First-principles data

When p-type carriers in Rb₃Co(CN)₆ [P2₁/c] is calculated with r2SCAN with spin–orbit coupling (remark: The holes are so heavy that they may hop rather than move in bands, which the calculation assumes), the thermoelectric power at room temperature and a carrier density of 1e+18 cm⁻³ is 749 uV/K, the thermoelectric power at room temperature and a carrier density of 1e+19 cm⁻³ is 551 uV/K, the thermoelectric power at room temperature and a carrier density of 1e+20 cm⁻³ is 352 uV/K and the thermoelectric power at room temperature and a carrier density of 1e+21 cm⁻³ is 152 uV/K.
We ran r2SCAN with spin–orbit coupling on electrons in Rb2TiBr6 [Fm-3m] (remark: The undoped crystal's own electrons and holes change the coefficient by 10 μV/K or more up to 10¹⁸ per cm³ at 900 K, and the second set's often at heavier doping and lower temperature too. Those values hang on the gap, and on giving electrons and holes the same relaxation time. r2SCAN usually makes a gap too narrow. HSE06 gives these bands a gap of 2.51 eV) and found that its thermoelectric power at room temperature and a carrier density of 1e+18 cm⁻³ is -734 uV/K, its thermoelectric power at room temperature and a carrier density of 1e+19 cm⁻³ is -536 uV/K, its thermoelectric power at room temperature and a carrier density of 1e+20 cm⁻³ is -338 uV/K and its thermoelectric power at room temperature and a carrier density of 1e+21 cm⁻³ is -144 uV/K.
When p-type carriers in BaMg₂Pb₂ [P4/nmm] is calculated with HSE06 with spin–orbit coupling, the thermoelectric power at room temperature and a carrier density of 1e+21 cm⁻³ is -45 uV/K.
We ran r2SCAN with spin–orbit coupling on free carriers (electrons) in CaLa₂Ta₂N₆ [I4/mmm] (remark: The undoped crystal's own electrons and holes change the coefficient by 10 μV/K or more up to 10¹⁹ per cm³ at 600 K and up to 10¹⁹ at 900 K, and the second set's often at heavier doping and lower temperature too. Those values hang on the gap, and on giving electrons and holes the same relaxation time. r2SCAN usually makes a gap too narrow. HSE06 gives these bands a gap of 0.78 eV) and found that its thermoelectric power at room temperature and a carrier density of 1e+18 cm⁻³ is -410 uV/K, its thermoelectric power at room temperature and a carrier density of 1e+19 cm⁻³ is -220 uV/K, its thermoelectric power at room temperature and a carrier density of 1e+20 cm⁻³ is -78 uV/K and its thermoelectric power at room temperature and a carrier density of 1e+21 cm⁻³ is -27 uV/K.
We ran r2SCAN with spin–orbit coupling on free carriers (electrons) in YAg₂ScO₄ [P3̄m1] and found that its thermoelectric power at room temperature and a carrier density of 1e+18 cm⁻³ is -451 uV/K, its thermoelectric power at room temperature and a carrier density of 1e+19 cm⁻³ is -257 uV/K and its thermoelectric power at room temperature and a carrier density of 1e+20 cm⁻³ is -96 uV/K.
When free carriers (electrons) in ErAgS₂ [I4₁md] is calculated with r2SCAN with spin–orbit coupling, the thermoelectric power at room temperature and a carrier density of 1e+18 cm⁻³ is -332 uV/K, the thermoelectric power at room temperature and a carrier density of 1e+19 cm⁻³ is -151 uV/K, the thermoelectric power at room temperature and a carrier density of 1e+20 cm⁻³ is -41 uV/K and the thermoelectric power at room temperature and a carrier density of 1e+21 cm⁻³ is -53 uV/K.
When p-type carriers in wurtzite InAs is calculated with HSE06 with spin–orbit coupling, the thermoelectric power at room temperature and a carrier density of 1e+18 cm⁻³ is 392 uV/K, the thermoelectric power at room temperature and a carrier density of 1e+19 cm⁻³ is 220 uV/K, the thermoelectric power at room temperature and a carrier density of 1e+20 cm⁻³ is 94 uV/K and the thermoelectric power at room temperature and a carrier density of 1e+21 cm⁻³ is 35 uV/K.
When free carriers (electrons) in Sr₂CaWO₆ [Fm3̄m] is calculated with r2SCAN with spin–orbit coupling, the thermoelectric power at room temperature and a carrier density of 1e+18 cm⁻³ is -656 uV/K, the thermoelectric power at room temperature and a carrier density of 1e+19 cm⁻³ is -459 uV/K, the thermoelectric power at room temperature and a carrier density of 1e+20 cm⁻³ is -266 uV/K and the thermoelectric power at room temperature and a carrier density of 1e+21 cm⁻³ is -102 uV/K.
We ran r2SCAN with spin–orbit coupling on p-type carriers in ZnSO₄ [Pnma] and found that its thermoelectric power at room temperature and a carrier density of 1e+18 cm⁻³ is 706 uV/K, its thermoelectric power at room temperature and a carrier density of 1e+19 cm⁻³ is 507 uV/K, its thermoelectric power at room temperature and a carrier density of 1e+20 cm⁻³ is 310 uV/K and its thermoelectric power at room temperature and a carrier density of 1e+21 cm⁻³ is 126 uV/K.
When p-type carriers in ScTaO₄ [P2₁/c] is calculated with r2SCAN with spin–orbit coupling, the thermoelectric power at room temperature and a carrier density of 1e+18 cm⁻³ is 605 uV/K, the thermoelectric power at room temperature and a carrier density of 1e+19 cm⁻³ is 408 uV/K, the thermoelectric power at room temperature and a carrier density of 1e+20 cm⁻³ is 215 uV/K and the thermoelectric power at room temperature and a carrier density of 1e+21 cm⁻³ is 67 uV/K.
We ran r2SCAN with spin–orbit coupling on free carriers (electrons) in CaO₂ [C2/c] and found that its thermoelectric power at room temperature and a carrier density of 1e+18 cm⁻³ is -660 uV/K, its thermoelectric power at room temperature and a carrier density of 1e+19 cm⁻³ is -462 uV/K, its thermoelectric power at room temperature and a carrier density of 1e+20 cm⁻³ is -268 uV/K and its thermoelectric power at room temperature and a carrier density of 1e+21 cm⁻³ is -97 uV/K.
We ran HSE06 with spin–orbit coupling on p-type carriers in Zn₄SeS₃ [P4̄3m] and found that its thermoelectric power at room temperature and a carrier density of 1e+18 cm⁻³ is 527 uV/K, its thermoelectric power at room temperature and a carrier density of 1e+19 cm⁻³ is 332 uV/K, its thermoelectric power at room temperature and a carrier density of 1e+20 cm⁻³ is 158 uV/K and its thermoelectric power at room temperature and a carrier density of 1e+21 cm⁻³ is 63 uV/K.
We ran HSE06 with spin–orbit coupling on free carriers (electrons) in Y₄N₂Te₂Se [C2/m] and found that its thermoelectric power at room temperature and a carrier density of 1e+18 cm⁻³ is -533 uV/K, its thermoelectric power at room temperature and a carrier density of 1e+19 cm⁻³ is -339 uV/K, its thermoelectric power at room temperature and a carrier density of 1e+20 cm⁻³ is -170 uV/K and its thermoelectric power at room temperature and a carrier density of 1e+21 cm⁻³ is -29 uV/K.
We ran HSE06 with spin–orbit coupling on holes in CdZnSe2 [Pmn21] and found that its thermoelectric power at room temperature and a carrier density of 1e+18 cm⁻³ is 440 uV/K, its thermoelectric power at room temperature and a carrier density of 1e+19 cm⁻³ is 251 uV/K, its thermoelectric power at room temperature and a carrier density of 1e+20 cm⁻³ is 109 uV/K and its thermoelectric power at room temperature and a carrier density of 1e+21 cm⁻³ is 40 uV/K.
We ran r2SCAN with spin–orbit coupling on electrons in Ba2Zn2P2O [C2/m] and found that its thermoelectric power at room temperature and a carrier density of 1e+18 cm⁻³ is -384 uV/K, its thermoelectric power at room temperature and a carrier density of 1e+19 cm⁻³ is -195 uV/K and its thermoelectric power at room temperature and a carrier density of 1e+20 cm⁻³ is -60 uV/K.
When electrons in Ca3La4O9 [R3] is calculated with r2SCAN with spin–orbit coupling, the thermoelectric power at room temperature and a carrier density of 1e+18 cm⁻³ is -446 uV/K, the thermoelectric power at room temperature and a carrier density of 1e+19 cm⁻³ is -253 uV/K, the thermoelectric power at room temperature and a carrier density of 1e+20 cm⁻³ is -92 uV/K and the thermoelectric power at room temperature and a carrier density of 1e+21 cm⁻³ is -8 uV/K.
We ran r2SCAN with spin–orbit coupling on p-type carriers in Ba₆TeSe₂S₃ [C2/m] and found that its thermoelectric power at room temperature and a carrier density of 1e+18 cm⁻³ is 488 uV/K, its thermoelectric power at room temperature and a carrier density of 1e+19 cm⁻³ is 292 uV/K, its thermoelectric power at room temperature and a carrier density of 1e+20 cm⁻³ is 116 uV/K and its thermoelectric power at room temperature and a carrier density of 1e+21 cm⁻³ is 27 uV/K.
We ran HSE06 with spin–orbit coupling on p-type carriers in GeB₄O₇ [Pmn2₁] and found that its thermoelectric power at room temperature and a carrier density of 1e+18 cm⁻³ is 582 uV/K, its thermoelectric power at room temperature and a carrier density of 1e+19 cm⁻³ is 385 uV/K, its thermoelectric power at room temperature and a carrier density of 1e+20 cm⁻³ is 201 uV/K and its thermoelectric power at room temperature and a carrier density of 1e+21 cm⁻³ is 85 uV/K.
When holes in SmCuP2 [I4/mmm] is calculated with r2SCAN with spin–orbit coupling (remark: The undoped crystal's own electrons and holes change the coefficient by 10 μV/K or more up to 10²¹ per cm³ at 300 K, up to 10²¹ at 600 K and up to 10²¹ at 900 K, and the second set's often at heavier doping and lower temperature too. Those values, of which some even have their sign reversed, hang on the overlap, and on giving electrons and holes the same relaxation time. r2SCAN can close a real gap. In the DFT code and without spin-orbit coupling, HSE06 gives these bands no gap), the thermoelectric power at room temperature and a carrier density of 1e+18 cm⁻³ is -1 uV/K, the thermoelectric power at room temperature and a carrier density of 1e+19 cm⁻³ is -1 uV/K, the thermoelectric power at room temperature and a carrier density of 1e+20 cm⁻³ is -1 uV/K and the thermoelectric power at room temperature and a carrier density of 1e+21 cm⁻³ is -11 uV/K.
When free carriers (electrons) in Zn₄Se₃S [P4̄3m] is calculated with HSE06 with spin–orbit coupling, the thermoelectric power at room temperature and a carrier density of 1e+18 cm⁻³ is -254 uV/K, the thermoelectric power at room temperature and a carrier density of 1e+19 cm⁻³ is -94 uV/K and the thermoelectric power at room temperature and a carrier density of 1e+20 cm⁻³ is -24 uV/K.
We ran r2SCAN with spin–orbit coupling on electrons in ScSbO4 [Cmmm] and found that its thermoelectric power at room temperature and a carrier density of 1e+18 cm⁻³ is -370 uV/K, its thermoelectric power at room temperature and a carrier density of 1e+19 cm⁻³ is -184 uV/K and its thermoelectric power at room temperature and a carrier density of 1e+20 cm⁻³ is -55 uV/K.
When holes in La3Si6N11 [P4bm] is calculated with r2SCAN with spin–orbit coupling, the thermoelectric power at room temperature and a carrier density of 1e+18 cm⁻³ is 550 uV/K, the thermoelectric power at room temperature and a carrier density of 1e+19 cm⁻³ is 353 uV/K, the thermoelectric power at room temperature and a carrier density of 1e+20 cm⁻³ is 168 uV/K and the thermoelectric power at room temperature and a carrier density of 1e+21 cm⁻³ is 43 uV/K.
When p-type carriers in hexagonal Ge₂Sb₂Te₅ is calculated with HSE06 with spin–orbit coupling, the thermoelectric power at room temperature and a carrier density of 1e+18 cm⁻³ is 119 uV/K, the thermoelectric power at room temperature and a carrier density of 1e+19 cm⁻³ is 197 uV/K, the thermoelectric power at room temperature and a carrier density of 1e+20 cm⁻³ is 84 uV/K and the thermoelectric power at room temperature and a carrier density of 1e+21 cm⁻³ is 8 uV/K.
We ran r2SCAN with spin–orbit coupling on free carriers (electrons) in Mg₂HgSe₃ [Cc] and found that its thermoelectric power at room temperature and a carrier density of 1e+18 cm⁻³ is -280 uV/K, its thermoelectric power at room temperature and a carrier density of 1e+19 cm⁻³ is -112 uV/K and its thermoelectric power at room temperature and a carrier density of 1e+20 cm⁻³ is -30 uV/K.
When p-type carriers in Sr₂ZnAs₂ [Cmc2₁] is calculated with HSE06 with spin–orbit coupling, the thermoelectric power at room temperature and a carrier density of 1e+18 cm⁻³ is 399 uV/K, the thermoelectric power at room temperature and a carrier density of 1e+19 cm⁻³ is 214 uV/K, the thermoelectric power at room temperature and a carrier density of 1e+20 cm⁻³ is 91 uV/K and the thermoelectric power at room temperature and a carrier density of 1e+21 cm⁻³ is 32 uV/K.
We ran r2SCAN with spin–orbit coupling on p-type carriers in monazite-type BiPO₄ and found that its thermoelectric power at room temperature and a carrier density of 1e+18 cm⁻³ is 639 uV/K, its thermoelectric power at room temperature and a carrier density of 1e+19 cm⁻³ is 441 uV/K, its thermoelectric power at room temperature and a carrier density of 1e+20 cm⁻³ is 252 uV/K and its thermoelectric power at room temperature and a carrier density of 1e+21 cm⁻³ is 112 uV/K.
We ran r2SCAN with spin–orbit coupling on free carriers (electrons) in KInTe₂ [I4/mcm] and found that its thermoelectric power at room temperature and a carrier density of 1e+18 cm⁻³ is -341 uV/K, its thermoelectric power at room temperature and a carrier density of 1e+19 cm⁻³ is -159 uV/K, its thermoelectric power at room temperature and a carrier density of 1e+20 cm⁻³ is -73 uV/K and its thermoelectric power at room temperature and a carrier density of 1e+21 cm⁻³ is -46 uV/K.
When free carriers (electrons) in WMo₂Te₂Se₄ [P3m1] is calculated with r2SCAN with spin–orbit coupling (remark: The undoped crystal's own electrons and holes change the coefficient by 10 μV/K or more up to 10¹⁸ per cm³ at 600 K and up to 10¹⁹ at 900 K, and the second set's often at heavier doping and lower temperature too. Those values hang on the gap, and on giving electrons and holes the same relaxation time. r2SCAN usually makes a gap too narrow. HSE06 gives these bands a gap of 0.69 eV), the thermoelectric power at room temperature and a carrier density of 1e+18 cm⁻³ is -497 uV/K, the thermoelectric power at room temperature and a carrier density of 1e+19 cm⁻³ is -300 uV/K, the thermoelectric power at room temperature and a carrier density of 1e+20 cm⁻³ is -114 uV/K and the thermoelectric power at room temperature and a carrier density of 1e+21 cm⁻³ is -58 uV/K.
When p-type carriers in BaAgBiTe₃ [P2₁/m] is calculated with r2SCAN with spin–orbit coupling (remark: The undoped crystal's own electrons and holes change the coefficient by 10 μV/K or more up to 10¹⁸ per cm³ at 300 K, up to 10¹⁹ at 600 K and up to 10²⁰ at 900 K, and the second set's often at heavier doping and lower temperature too. Those values, of which some even have their sign reversed, hang on the gap, and on giving electrons and holes the same relaxation time. r2SCAN usually makes a gap too narrow. HSE06 gives these bands a gap of 0.54 eV), the thermoelectric power at room temperature and a carrier density of 1e+18 cm⁻³ is 518 uV/K, the thermoelectric power at room temperature and a carrier density of 1e+19 cm⁻³ is 371 uV/K and the thermoelectric power at room temperature and a carrier density of 1e+20 cm⁻³ is 177 uV/K.
When p-type carriers in kesterite Ag₂ZnSiSe₄ is calculated with r2SCAN with spin–orbit coupling, the thermoelectric power at room temperature and a carrier density of 1e+18 cm⁻³ is 643 uV/K, the thermoelectric power at room temperature and a carrier density of 1e+19 cm⁻³ is 447 uV/K, the thermoelectric power at room temperature and a carrier density of 1e+20 cm⁻³ is 266 uV/K and the thermoelectric power at room temperature and a carrier density of 1e+21 cm⁻³ is 113 uV/K.
We ran HSE06 with spin–orbit coupling on free carriers (electrons) in LaMoN₃ [C2/c] and found that its thermoelectric power at room temperature and a carrier density of 1e+18 cm⁻³ is -654 uV/K, its thermoelectric power at room temperature and a carrier density of 1e+19 cm⁻³ is -456 uV/K, its thermoelectric power at room temperature and a carrier density of 1e+20 cm⁻³ is -264 uV/K and its thermoelectric power at room temperature and a carrier density of 1e+21 cm⁻³ is -92 uV/K.
We ran r2SCAN with spin–orbit coupling on p-type carriers in CaAlSiN₃ [P2₁] and found that its thermoelectric power at room temperature and a carrier density of 1e+18 cm⁻³ is 642 uV/K, its thermoelectric power at room temperature and a carrier density of 1e+19 cm⁻³ is 444 uV/K, its thermoelectric power at room temperature and a carrier density of 1e+20 cm⁻³ is 250 uV/K and its thermoelectric power at room temperature and a carrier density of 1e+21 cm⁻³ is 85 uV/K.